Calculated properties

## orthorhombic SnNiSc in No. 62
DFT (r2SCAN) results
constant-volume heat capacity at 50 K: 21.9 J/(mol K)
constant-volume heat capacity at 100 K: 48.6 J/(mol K)
constant-volume heat capacity at 200 K: 66.3 J/(mol K)
constant-volume heat capacity at 298 K: 70.8 J/(mol K)
constant-volume heat capacity at 600 K: 73.8 J/(mol K)
constant-volume heat capacity at 1000 K: 74.4 J/(mol K)

## CrAsS3 in Pnma
r2SCAN+rVV10 results
constant-volume heat capacity at 50 K: 22.5 J/(mol K)
constant-volume heat capacity at 100 K: 57.0 J/(mol K)
constant-volume heat capacity at 200 K: 97.0 J/(mol K)
constant-volume heat capacity at 298 K: 110.5 J/(mol K)
constant-volume heat capacity at 600 K: 121.0 J/(mol K)
constant-volume heat capacity at 1000 K: 123.5 J/(mol K)

## trigonal lead(II) perrhenate (PbRe2O8) in No. 157
DFT (r2SCAN) results
constant-volume heat capacity at 50 K: 77 J/(mol K)
constant-volume heat capacity at 100 K: 123 J/(mol K)
constant-volume heat capacity at 200 K: 176 J/(mol K)
constant-volume heat capacity at 298 K: 205 J/(mol K)
constant-volume heat capacity at 600 K: 248 J/(mol K)
constant-volume heat capacity at 1000 K: 263 J/(mol K)

## C7H5N in Pc
r2SCAN+rVV10 results
constant-volume heat capacity at 50 K: 32 J/(mol K)
constant-volume heat capacity at 100 K: 56 J/(mol K)
constant-volume heat capacity at 200 K: 88 J/(mol K)
constant-volume heat capacity at 298 K: 122 J/(mol K)
constant-volume heat capacity at 600 K: 203 J/(mol K)
constant-volume heat capacity at 1000 K: 254 J/(mol K)

## cubic Al₁₆Pd₇Sc₆ in No. 225
DFT (r2SCAN) results
constant-volume heat capacity at 50 K: 130 J/(mol K)
constant-volume heat capacity at 100 K: 362 J/(mol K)
constant-volume heat capacity at 200 K: 583 J/(mol K)
constant-volume heat capacity at 298 K: 652 J/(mol K)
constant-volume heat capacity at 600 K: 705 J/(mol K)
constant-volume heat capacity at 1000 K: 716 J/(mol K)

## Tl2TcF6 in P-3m1
DFT (r2SCAN) results
constant-volume heat capacity at 50 K: 84.6 J/(mol K)
constant-volume heat capacity at 100 K: 130.5 J/(mol K)
constant-volume heat capacity at 200 K: 175.5 J/(mol K)
constant-volume heat capacity at 298 K: 196.2 J/(mol K)
constant-volume heat capacity at 600 K: 216.0 J/(mol K)
constant-volume heat capacity at 1000 K: 221.4 J/(mol K)

## triclinic FeVO₄·H₂O in No. 2
r2SCAN+U results
constant-volume heat capacity at 50 K: 18.9 J/(mol K)
constant-volume heat capacity at 100 K: 57.6 J/(mol K)
constant-volume heat capacity at 200 K: 114.3 J/(mol K)
constant-volume heat capacity at 298 K: 145.8 J/(mol K)
constant-volume heat capacity at 600 K: 184.5 J/(mol K)
constant-volume heat capacity at 1000 K: 200.7 J/(mol K)

## orthorhombic GaCu₂TbSr₂O₇ in No. 46
DFT (r2SCAN) results
constant-volume heat capacity at 50 K: 52 J/(mol K)
constant-volume heat capacity at 100 K: 131 J/(mol K)
constant-volume heat capacity at 200 K: 225 J/(mol K)
constant-volume heat capacity at 298 K: 266 J/(mol K)
constant-volume heat capacity at 600 K: 307 J/(mol K)
constant-volume heat capacity at 1000 K: 317 J/(mol K)

## α-strontium monouranate (SrUO4)
DFT (r2SCAN) results
constant-volume heat capacity at 50 K: 19.8 J/(mol K)
constant-volume heat capacity at 100 K: 52.2 J/(mol K)
constant-volume heat capacity at 200 K: 97.2 J/(mol K)
constant-volume heat capacity at 298 K: 120.0 J/(mol K)
constant-volume heat capacity at 600 K: 141.0 J/(mol K)
constant-volume heat capacity at 1000 K: 146.4 J/(mol K)
experimental value: heat capacity = 130.62 J/(mol K) (α (rhombohedral), 298.15 K, low-temperature calorimetry)

## monoclinic MoO₈P₂ in No. 12
r2SCAN+rVV10 results
constant-volume heat capacity at 50 K: 24 J/(mol K)
constant-volume heat capacity at 100 K: 68 J/(mol K)
constant-volume heat capacity at 200 K: 134 J/(mol K)
constant-volume heat capacity at 298 K: 175 J/(mol K)
constant-volume heat capacity at 600 K: 233 J/(mol K)
constant-volume heat capacity at 1000 K: 257 J/(mol K)

## triclinic CuSeO₄·H₂O in No. 2
DFT (r2SCAN) results
constant-volume heat capacity at 50 K: 26.1 J/(mol K)
constant-volume heat capacity at 100 K: 63.0 J/(mol K)
constant-volume heat capacity at 200 K: 111.6 J/(mol K)
constant-volume heat capacity at 298 K: 141.3 J/(mol K)
constant-volume heat capacity at 600 K: 181.8 J/(mol K)
constant-volume heat capacity at 1000 K: 199.8 J/(mol K)

## Ca2GeO4 in Fddd
DFT (r2SCAN) results
constant-volume heat capacity at 50 K: 17.5 J/(mol K)
constant-volume heat capacity at 100 K: 57.4 J/(mol K)
constant-volume heat capacity at 200 K: 109.2 J/(mol K)
constant-volume heat capacity at 298 K: 135.1 J/(mol K)
constant-volume heat capacity at 600 K: 161.7 J/(mol K)
constant-volume heat capacity at 1000 K: 169.4 J/(mol K)